{"compound": "LaZr2Al", "space_group": "Cmcm", "method": "MACE-MPA-0 (machine-learned potential)", "unit-cell volume (16 atoms) [Å³]": 412.5}
{"compound": "monoclinic PbSSeSn", "space_group": "No. 6", "method": "rev-vdW-DF2", "volume of the conventional unit cell (Z = 2) [Å³]": 215.7}
{"compound": "MnHfO4", "space_group": "P2/c", "method": "r2SCAN+U", "cell volume [Å³]": 123.0, "number of atoms in the cell": 12}
{"compound": "orthorhombic Ca2In2O5", "space_group": "No. 25", "method": "r2SCAN meta-GGA", "cell volume [Å³]": 139.8, "number of formula units Z": 1}